Calculated properties

Q: What does DFT (r2SCAN) give for rhombohedral Ca1 O2 Sr1 [R-3m, No. 166]?
A: The lowest optical phonon frequency at Γ (imaginary shown as negative) is 142.3 cm⁻¹, the coefficient of linear expansion at 300 K averaged over the three principal axes is 11.74 ×10⁻⁶ K⁻¹, the linear thermal expansion coefficient perpendicular to the c axis at 300 K is 12.04 ×10⁻⁶ K⁻¹, the linear thermal expansion coefficient parallel to the c axis at 300 K is 11.15 ×10⁻⁶ K⁻¹, the macroscopic Grüneisen parameter at 300 K is 1.574 and the heat capacity at constant pressure (300 K) is 88.32 J/(mol K).

Q: What does DFT (r2SCAN) give for tetragonal As3 Ca2 In1 Rh4 [P-4m2, No. 115]?
A: The energy above the ground-state hull is 82 meV per atom, the cohesive energy per atom is 4.48 eV atom⁻¹, the DOS at the Fermi level is 0.38 per eV per atom, the γ_bare is 9.0 mJ/(mol K²) and the crystal density is 7.51 g/cc.

Task: estimate the DFT (r2SCAN) result for monoclinic Cu3 Rb1 S2 [C2/m, No. 12].
Answer: constant-volume heat capacity at 50 K 63.0 J/(mol K), constant-volume heat capacity at 100 K 103.8 J/(mol K), constant-volume heat capacity at 200 K 133.2 J/(mol K), constant-volume heat capacity at 298 K 141.6 J/(mol K), constant-volume heat capacity at 600 K 147.6 J/(mol K) and constant-volume heat capacity at 1000 K 148.8 J/(mol K)

Task: estimate the PBEsol+DMFT result for orthorhombic Fe2 Ge8 Ir1 Ni1 [Immm, No. 71].
Answer: Sommerfeld constant 43.56 mJ/(mol K²)

Q: What does PBEsol+DMFT give for cubic Al1 Cu1 Ni1 Ti1 [F-43m, No. 216]?
A: The Sommerfeld constant is 5.320 mJ/(mol K²).

Q: What does PBEsol+DMFT give for the (100) tetragonal Pd2 Sc3 surface [P4/mbm, No. 127] (7.3 Å film)?
A: The Sommerfeld constant is 20.085 mJ/(mol K²).

Task: estimate the DFT (r2SCAN) result for Y2PdSn3 [Cm].
Answer: energy above the ground-state hull 85 meV per atom, cohesive energy per atom 4.42 eV atom⁻¹, DOS at the Fermi level 0.59 per eV per atom, γ_bare 8.28 mJ/(mol K²), crystal density 7.32 g/cc and formation energy with SOC -0.728 eV atom⁻¹

Q: What does DFT (r2SCAN) give for orthorhombic Mo2 Ta3 W3 [Immm, No. 71]?
A: The energy above the ground-state hull is 37 meV per atom, the cohesive energy per atom is 7.50 eV atom⁻¹, the DOS at the Fermi level is 0.45 per eV per atom, the γ_bare is 8.56 mJ/(mol K²), the crystal density is 16.19 g/cc and the formation energy with SOC is -0.122 eV atom⁻¹.

Task: estimate the DFT (r2SCAN) result for Nb10Si6C [P-31m].
Answer: gravimetric heat capacity (T = 300 K) 0.339 J/g·K and electronic heat capacity 5 J/(mol K)

Task: estimate the DFT (r2SCAN) result for Hf2Zr4C3Sb3 [C2/c].
Answer: energy above the ground-state hull 58 meV per atom, cohesive energy per atom 6.38 eV atom⁻¹, DOS at the Fermi level 0.46 per eV per atom, γ_bare 13.0 mJ/(mol K²), crystal density 8.73 g/cc and formation energy with SOC -0.881 eV atom⁻¹

Task: estimate the DFT (r2SCAN) result for rhombohedral Co2 Ga1 Rh1 Sc4 [R-3m, No. 166].
Answer: energy above the ground-state hull 17 meV per atom, cohesive energy per atom 4.83 eV atom⁻¹, DOS at the Fermi level 0.27 per eV per atom, γ_bare 5.04 mJ/(mol K²) and crystal density 5.80 g/cc

Task: estimate the PET-MAD, harmonic, at constant volume, on a structure that the potential relaxed and DFT didn't result for monoclinic As4 Ba2 La2 Ni1 [P2_1/c, No. 14].
Answer: MLIP harmonic C_V(298 K) 217.8 J/(mol K)

Q: What does DFT (r2SCAN) give for hexagonal Ag1 Pd5 Y3 [P6_3/mcm, No. 193]?
A: The energy above the ground-state hull is 57 meV per atom, the cohesive energy per atom is 4.75 eV atom⁻¹, the DOS at the Fermi level is 0.43 per eV per atom, the γ_bare is 9.18 mJ/(mol K²) and the crystal density is 8.65 g/cc.

Q: What does DFT (r2SCAN) give for tetragonal In2 La2 Sr1 [P4/mbm, No. 127]?
A: The energy above the ground-state hull is 58 meV per atom, the cohesive energy per atom is 3.40 eV atom⁻¹, the DOS at the Fermi level is 0.68 per eV per atom, the γ_bare is 8.00 mJ/(mol K²) and the crystal density is 5.59 g/cc.

Task: estimate the DFT (r2SCAN) result for monoclinic Ga1 La4 Ni1 [P2_1/m, No. 11].
Answer: energy above the ground-state hull 50 meV per atom, cohesive energy per atom 4.18 eV atom⁻¹, DOS at the Fermi level 0.73 per eV per atom, γ_bare 10.26 mJ/(mol K²) and crystal density 6.31 g/cc

Q: What does PBEsol+DMFT give for hexagonal N1 Ti3 [P6_322, No. 182]?
A: The Sommerfeld constant is 4.176 mJ/(mol K²).

Task: estimate the DFT (r2SCAN) result for RhPdGa2 [P4/mmm].
Answer: energy above the ground-state hull 90 meV per atom, cohesive energy per atom 4.41 eV atom⁻¹, DOS at the Fermi level 0.42 per eV per atom, γ_bare 4.00 mJ/(mol K²) and crystal density 10.31 g/cc

Task: estimate the DFT (r2SCAN) result for PdVO4 [I41md].
Answer: vibrational entropy at 50 K 4.2 J/(mol K), vibrational entropy at 100 K 19.2 J/(mol K), vibrational entropy at 200 K 60.0 J/(mol K), vibrational entropy at 298 K 99.0 J/(mol K), vibrational entropy at 600 K 186.6 J/(mol K) and vibrational entropy at 1000 K 259.2 J/(mol K)

Q: What does r2SCAN+U+rVV10 give for cubic Br6 Cr1 Cs2 [Fm-3m, No. 225]?
A: The energy above the ground-state hull is 64 meV per atom, the DOS at the Fermi level is 1.05 per eV per atom, the γ_bare is 22.23 mJ/(mol K²) and the crystal density is 4.51 g/cc.

Task: estimate the DFT (r2SCAN) result for monoclinic Al1 Cu8 Ga2 [C2/m, No. 12].
Answer: energy above the ground-state hull 22 meV per atom, cohesive energy per atom 3.80 eV atom⁻¹, DOS at the Fermi level 0.28 per eV per atom, γ_bare 7.2 mJ/(mol K²) and crystal density 8.33 g/cc

Q: What does r2SCAN+rVV10 give for monoclinic Ce2 K3 Pa1 Se6 [C2/m, No. 12]?
A: The energy above the ground-state hull is 19 meV per atom, the cohesive energy per atom is 4.74 eV atom⁻¹, the DOS at the Fermi level is 0.52 per eV per atom, the γ_bare is 14.6 mJ/(mol K²), the crystal density is 4.97 g/cc and the formation energy with SOC is -1.857 eV atom⁻¹.

Task: estimate the PET-OMAD-S (machine-learned potential) result for cubic C4 Hf3 Mo1 [Pm-3m, No. 221].
Answer: lowest optical phonon frequency at Γ (imaginary shown as negative) 143.6 cm⁻¹, coefficient of linear expansion at 300 K averaged over the three principal axes 7.072 ×10⁻⁶ K⁻¹, macroscopic Grüneisen parameter at 300 K 1.933, heat capacity at constant pressure (300 K) 154.00 J/(mol K) and entropy (298.15 K) 163.84 J/(mol K)

Task: estimate the PBEsol+DMFT result for B2 CoGa [Pm-3m, No. 221].
Answer: Sommerfeld constant 3.744 mJ/(mol K²)

Q: What does r2SCAN, quasi-harmonic to first order, at constant pressure, with the electrons' part, if any give for hexagonal Eu2 Ga3 Ir1 [P6_3/mmc, No. 194]?
A: The r2SCAN-calculated heat capacity Cp at 300 K is 151.8 J/(mol K).